With r2SCANh, we obtain for Ag24BiO4(PO4)7 (space group I23) an atomic volume of 14 Å³/atom.
Calculations on Ti2WMoCo8 (space group No. 156) with r²SCAN (remark: doubtful) yield an atomic volume of 12 Å³/atom.
With r2SCAN+rVV10, we obtain for Ge2S4F (space group No. 3) an atomic volume of 22 Å³/atom.
Calculations on CsKPdICl3 (space group No. 6) with HISS yield an atomic volume of 36 Å³/atom.